Computed values

| formula | symmetry | case | method | remark | result | experiment |
|---|---|---|---|---|---|---|
| (010) B4PAs2Sb surface | Cm | 3.4 Å film | HSE | - | calculated E_g (direct) 2.154 eV | - |
| rutile SnO2 | P42/mnm | vacancy of O next to a vacancy of Sn | r²SCAN | the host may rearrange around v_O–v_Sn(+1); v_O–v_Sn can rearrange into a lower defect; the host may rearrange around v_Sn(-1); v_Sn can rearrange into a lower defect | binding energy (V_O^{••} + V_Sn′ ⇌ (V_O-V_Sn)^{•}, energy released on pairing) 3.04 eV | - |
| SrZnIn4 | Cmcm | - | r²SCAN | metallic, and in good metals electrons carry most of the heat | bulk/shear modulus ratio 2.96; v_l 3.10 km s⁻¹; transverse acoustic velocity 1.49 km s⁻¹; mean acoustic wave velocity 1.68 km s⁻¹; Debye temperature θ_D 169 K; amorphous limit of the lattice thermal conductivity 0.39 W/(m·K) | - |
| ZrMo2N | P4/nmm | - | PET-MAD-S 1.6 (machine-learned potential) | - | lowest optical phonon frequency at Γ (imaginary shown as negative) 97.16 cm^-1 | - |
| CsRbGa2As2O7 | Imm2 | - | r²SCAN | - | effective mass of electrons 1.40 m_0 | - |
| luzonite Ga0.75Al0.25As | - | electron carriers | HSE06 + spin-orbit coupling | - | (S²σ/τ)_max at room temperature subject to abs(S) ≥ 100 μV/K 5.8 ×10¹⁰ W/(m K² s); (S²σ/τ)_max at T = 600 K subject to abs(S) ≥ 100 μV/K 35 ×10¹⁰ W/(m K² s) | - |
| NaGdTiO4 | P4/nmm | - | r²SCAN | - | electron mass m* in the basal (ab) plane 0.61 m_0 | - |
| (001) Ti2PdCu2 surface | P4/nmm | - | r²SCAN | - | specific surface energy 2.1 J m⁻² | - |
| CuCNH2S2 | P212121 | - | r²SCAN | - | C11 82.4 GPa; C12 18.7 GPa; C13 21.2 GPa; C22 36.4 GPa; C23 18.0 GPa; C33 59.7 GPa | - |
| LiErS2 | R-3m | - | r²SCAN | - | effective mass of electrons 0.47 m_0 | - |
| La3YPt4 | P-1 | - | r²SCAN | - | mean atoms-in-molecules (AIM) basin volume for La 21.4 Å3; mean atoms-in-molecules (AIM) basin volume for Y 15.8 Å3; mean atoms-in-molecules (AIM) basin volume for Pt 28.9 Å3 | - |
| C26H22N2O10S2 | P-1 | - | r2SCAN+rVV10 | - | nitrogen 2p occupation number per atom 3.4; occupied N 2p band center relative to the valence band maximum -6.41 eV; sulfur 3p occupation number per atom 1.5; occupied S 3p band center relative to the valence band maximum -6.39 eV | - |
| Ti6IrIn | Pm-3 | - | r²SCAN | - | K_0 138 GPa | - |
| amorphous (SiO2)0.605(Al2O3)0.163(GeO2)0.233 | - | - | r2SCAN+rVV10 | a learned potential made the glass; this method failed its lab check; its conductivities tend to be low | k_AF (T = 100 K) 0.419 W/(m·K); k_AF (T = 150 K) 0.569 W/(m·K); k_AF (T = 200 K) 0.670 W/(m·K); k_AF (T = 250 K) 0.742 W/(m·K); k_AF (T = 400 K) 0.867 W/(m·K); k_AF (T = 500 K) 0.912 W/(m·K) | - |
| C4H6N11NaO2 | C2/c | electrons | HSE06 + spin-orbit coupling | - | (PF/τ)_max (300 K) 12 ×10¹⁰ W/(m K² s); (PF/τ)_max (600 K) 16 ×10¹⁰ W/(m K² s); (PF/τ)_max (900 K) 15 ×10¹⁰ W/(m K² s) | - |
| TiRuPt | P63/mmc | - | GGA-PBEsol | - | room-temperature resistivity 31 uOhm cm | - |
| Ga2AlN3 | Imm2 | N on the Ga site (NGa) | r2SCAN with HSE06 band edges | - | (2-/-) CTL above the VBM 3.70 eV; (2-/-) CTL below the CBM 0.06 eV | - |
| LaGaSe2 | Pm | - | r2SCAN and r2SCAN+rVV10 | signs depend on the cell's orientation | ionic Pockels coefficient r11 5.07 pm/V; ionic Pockels coefficient r33 3.98 pm/V; ionic Pockels coefficient r62 4.27 pm/V; ionic Pockels coefficient r21 1.88 pm/V; ionic Pockels coefficient r13 -0.89 pm/V; ionic Pockels coefficient r23 -0.38 pm/V | - |
| Cs2KTiBr6 | Immm | - | r2SCAN+U+rVV10 | - | energy above hull (E_hull) 17 meV/atom; density 3.86 g/cm^3 | - |
| K3Na2AuO2Te | P-4m2 | -2% biaxial strain in the (001) plane | r2SCAN+D4 | - | volume 26 A^3/atom | - |
| Rb2CrCl5·H2O | Pnma | - | r2SCAN+U | - | largest local spin moment inside an integration sphere 2.53 μB; relative energy of the lowest-lying non-altermagnetic spin structure (lowest altermagnet taken as zero) -0.4 meV per magnetic atom | - |
| W5Si3 on Ge(110) | - | - | r²SCAN | - | specific interface energy γ_i 1.41 J m⁻² | - |
| Bi6MgO8(SO4)2 | C2 | Al on Mg's site, in the growth that favours it most | r2SCAN with HSE06 band edges | - | defect formation energy of the +1 charge state for E_F at the valence band edge -2.12 eV; defect formation energy of the 0 charge state for E_F at the valence band edge 1.67 eV; defect formation energy of the -1 charge state for E_F at the valence band edge 5.59 eV | - |
| MgCrIn5 | P4/mmm | - | r²SCAN | - | main component V_zz of the EFG tensor at Mg -0.30 ×10²¹ V/m²; quadrupole asymmetry parameter for magnesium 0.00; size of the Mg NMR quadrupolar coupling C_Q 1.46 MHz; maximum magnesium nuclear quadrupole resonance (NQR) frequency 0.439 MHz; main component V_zz of the EFG tensor at Cr -0.10 ×10²¹ V/m²; quadrupole asymmetry parameter for chromium 0.00 | - |
| Cs2TlBr5 | Pnma | - | r2SCAN+rVV10 | - | hole eff. mass (b direction) 0.59 m_0 | - |
| (114) ordered MgTe0.75Se0.25 surface | P-4m2 | - | r²SCAN | - | specific surface energy 0.4 J m⁻² | - |
| YMgB5O10 | P21/c | - | r²SCAN | - | effective mass of holes in the a direction 12 m_0; hole eff. mass (b direction) 14 m_0; out-of-plane hole effective mass (⊥ ab) 22 m_0 | - |
| ordered AlAs0.5P0.5 | R3m | - | r²SCAN | - | lattice thermal conductivity along the most conductive direction at room temperature (BTE, r2SCAN) 69.30 W/(m·K); κ_L(isotopically pure)/κ_L(natural) − 1 (r2SCAN, 300 K) 0 % | - |
| ZrGeO4 | I41/a | - | r²SCAN | - | square root of the per-axis mean-square displacement (MSD) of Zr at 0 K 0.031 Å; square root of the per-axis mean-square displacement (MSD) of Ge at 0 K 0.033 Å; square root of the per-axis mean-square displacement (MSD) of O at 0 K 0.052 Å | - |
| YNi2P2 | I4/mmm | - | r²SCAN | - | imaginary part of the dielectric constant due to interband transitions at 3 eV 12; imaginary part of the dielectric constant due to interband transitions at 5 eV 7.4 | - |
| Al2RuPd | Fm-3m | on the lattice of Hf2RuPd | HSE | doubtful | average Fermi velocity 4.515 10⁵ m/s | - |
| cubic KNbO3 | - | - | PBE0 | - | K_0 203 GPa | KNbO3 (orthorhombic, Amm2): bulk modulus 143 GPa (300 K, isothermal, Murnaghan fit to 12 GPa, high-pressure X-ray diffraction) |